crystal, symmetry, system, theory, remark, result
Sr3La4O9, No. 9, -, r2SCAN meta-GGA, -, energy above the convex hull 38 meV per atom; E_coh per atom 6.30 eV atom⁻¹; theoretical density 6.13 g/cm³
C6H8Cl2N4, No. 15, -, r2SCAN+rVV10, -, volume 10.8 Å³ per atom
YCoAl4(012) surface, No. 51, no spin, r2SCAN meta-GGA, -, γ_surf 1.50 J m⁻²
single-layer SnSe2 on a Cu (111) electrode, -, -, r2SCAN+rVV10 with HSE06 band edges, "this method failed a lab check: a barrier's change between two contacts, against spectra", n-type barrier height 0.0345 eV; p-type barrier height 1.40 eV